Computed values

compound  symmetry  case  functional  result
manganese hafnium tungsten oxide (Mn2HfWO8)  Cmmm, no. 65  -  r2SCAN+U and HSE06  high-frequency relative permittivity 5.12; ionic contribution to the dielectric constant 21.6; index of refraction (n) 2.26; refractive index anisotropy (Δn) 0.429; electronic zero-frequency reflectivity R(0) 0.150; electronic contribution to the polarizability 19.0 Å³ per formula unit
MgTe6O13  R-3, no. 148  -  r2SCAN  magnesium phonon band centre 286 cm^-1; tellurium phonon band centre 176 cm^-1; oxygen phonon band centre 408 cm^-1
KBe4P3  P4/mmm  -  r2SCAN  potassium electric field gradient (Vzz) -1.11 ×10²¹ V/m²; EFG asymmetry (K) 0.00; K NQCC (absolute value) 1.62 MHz; position of the highest-frequency peak in the potassium NQR spectrum 0.810 MHz; beryllium electric field gradient (Vzz) -0.46 ×10²¹ V/m²; EFG asymmetry (Be) 0.56
CuScS2  P3m1  at 600 K  r2SCAN  wavenumber below which modes carry 50% of the heat in a polycrystal with 100 nm grains 61 cm^-1; wavenumber below which modes carry 90% of the heat in a polycrystal with 100 nm grains 178 cm^-1